Computed values

According to r²SCAN, La2Cu2In (Cmmm, orthorhombic) has a unit-cell volume of 244.2 Å³ and a number of atoms in the cell of 10.